DFT results

Task: estimate the r²SCAN result for the (10-10) surface of MgBe3C2 (P63mc).
Answer: work function 2.94 eV

Task: estimate the r2SCAN+rVV10 result for a (103)-oriented La7GaBi2N2 surface (I4/mmm) (Bi termination above La, La, Ga and N).
Answer: work function 3.24 eV

Task: estimate the r²SCAN result for the (331) surface of TiB12 (Fm-3m).
Answer: work function 4.50 eV

Task: estimate the r²SCAN result for a (221)-oriented Mg3GaN surface (Pm-3m).
Answer: work function 3.62 eV

Task: estimate the r²SCAN result for the (001) surface of Pt2AuZn4 (Cmmm) (ending in AuZn2 over Pt2Zn2).
Answer: work function 4.69 eV

Task: estimate the mBEEF result for a (100)-oriented ZrNbSb surface (Pnma) (14.7 Å film).
Answer: work function 2.96 eV

Task: estimate the r²SCAN result for the (10-1) surface of MgTi2N3 (C2/m).
Answer: work function 2.86 eV

Q: What does r²SCAN give for the (10-11) surface of TaFe2 (P63/mmc) (ending in half a plane of Ta over 2 Fe)?
A: The work function is 4.20 eV.